DFT results

[PET-OMat-S (machine-learned potential)] AgCuGa [P3m1]: wavenumber of the lowest-lying optical phonon at the Brillouin zone centre (negative if imaginary) = 59.54 cm^-1
[PBEsol] antifluorite beryllium carbide, at 10 GPa: wavenumber of the lowest-lying optical phonon at the Brillouin zone centre (negative if imaginary) = 710.9 cm^-1, lattice thermal conductivity (κ_xx + κ_yy + κ_zz)/3 at 300 K = 143.2 W/(m K), directionally averaged lattice thermal conductivity at 300 K without isotope scattering = 145.6 W/(m K); vs measured: Be2C (Fm-3m) at ambient pressure: thermal conductivity 0.209 W/(cm K) (298 to 898 K)
[MACE-MPA-0 (machine-learned potential)] PtAgCu₂ [I4̄m2]: wavenumber of the lowest-lying optical phonon at the Brillouin zone centre (negative if imaginary) = 116.8 cm^-1
[r²SCAN] ScInN₂ [P4/mmm]: wavenumber of the lowest-lying optical phonon at the Brillouin zone centre (negative if imaginary) = 169.3 cm^-1
[PBEsol] rock-salt CaO [Fm-3m], +1.6% uniaxial strain along [111]: wavenumber of the lowest-lying optical phonon at the Brillouin zone centre (negative if imaginary) = 269.1 cm^-1
[PET-MAD-S 1.6 (machine-learned potential)] AlBP2 [R3m], +0.8% uniaxial strain along [0001]: wavenumber of the lowest-lying optical phonon at the Brillouin zone centre (negative if imaginary) = 146.1 cm^-1
[PET-OMat-S (machine-learned potential)] HfZrN2 [R3m]: wavenumber of the lowest-lying optical phonon at the Brillouin zone centre (negative if imaginary) = 109.6 cm^-1
[r²SCAN] InGa₂Sb₃ [I4̄m2], +1.2% biaxial strain in the (100) plane: wavenumber of the lowest-lying optical phonon at the Brillouin zone centre (negative if imaginary) = 44.19 cm^-1